Computed values

KCaAcCl6 (P-31c) by r2SCAN+rVV10 -> absolute value of eQV_zz/h at the calcium nucleus 0.421 MHz, highest ν$_{NQR}$(Ca) 0.090 MHz, principal component of the electric field gradient at the actinium site 14.7 ×10²¹ V/m², actinium electric field gradient (EFG) asymmetry parameter 0.00, principal component of the electric field gradient at the chlorine site -2.83 ×10²¹ V/m², chlorine electric field gradient (EFG) asymmetry parameter 0.19
Ti4NiZn (P4/mmm) by DFT-r2SCAN -> absolute value of eQV_zz/h at the zinc nucleus 4.93 MHz, highest ν$_{NQR}$(Zn) 1.48 MHz
MnCoAl5 (P4/mmm) by DFT-r2SCAN -> absolute value of eQV_zz/h at the cobalt nucleus 32.8 MHz, highest ν$_{NQR}$(Co) 7.03 MHz
YFe3Co2 (P6/mmm) by DFT-r2SCAN -> absolute value of eQV_zz/h at the cobalt nucleus 94.1 MHz, highest ν$_{NQR}$(Co) 20.2 MHz
NaCuNiF6 (P-31c) by r2SCAN+U -> absolute value of eQV_zz/h at the copper nucleus 0.873 MHz, highest ν$_{NQR}$(Cu) 0.436 MHz, principal component of the electric field gradient at the nickel site 0.41 ×10²¹ V/m², nickel electric field gradient (EFG) asymmetry parameter 0.00, absolute value of eQV_zz/h at the nickel nucleus 1.59 MHz, highest ν$_{NQR}$(Ni) 0.795 MHz
Ca$_2$PdGa$_3$Al$_4$ (P$\bar{4}$m2) by DFT-r2SCAN -> absolute value of eQV_zz/h at the palladium nucleus 71.6 MHz, highest ν$_{NQR}$(Pd) 21.5 MHz
Rb$_3$USb$_3$Se$_8$ (R$\bar{3}$m) by r2SCAN+rVV10 -> absolute value of eQV_zz/h at the antimony nucleus 48.8 MHz, highest ν$_{NQR}$(Sb) 13.3 MHz
Ti$_2$AsSe$_2$ (R$\bar{3}$m) by r2SCAN+rVV10 -> absolute value of eQV_zz/h at the arsenic nucleus 23.0 MHz, highest ν$_{NQR}$(As) 11.5 MHz, principal component of the electric field gradient at the selenium site -2.31 ×10²¹ V/m², selenium electric field gradient (EFG) asymmetry parameter 0.00
V$_2$Pt$_9$Ga (P4/mmm) by DFT-r2SCAN -> absolute value of eQV_zz/h at the gallium nucleus 2.29 MHz, highest ν$_{NQR}$(Ga) 1.14 MHz
NbGeSb (P4/nmm) by DFT-r2SCAN -> absolute value of eQV_zz/h at the germanium nucleus 65.0 MHz, highest ν$_{NQR}$(Ge) 10.8 MHz, principal component of the electric field gradient at the antimony site 3.93 ×10²¹ V/m², antimony electric field gradient (EFG) asymmetry parameter 0.00, absolute value of eQV_zz/h at the antimony nucleus 51.5 MHz, highest ν$_{NQR}$(Sb) 15.5 MHz
NiRh$_6$Ga (C2/m) by DFT-r2SCAN -> absolute value of eQV_zz/h at the gallium nucleus 3.21 MHz, highest ν$_{NQR}$(Ga) 1.65 MHz
BaZnSi$_3$O$_8$ (P$\bar{1}$) by DFT-r2SCAN -> absolute value of eQV_zz/h at the zinc nucleus 13.8 MHz, highest ν$_{NQR}$(Zn) 3.73 MHz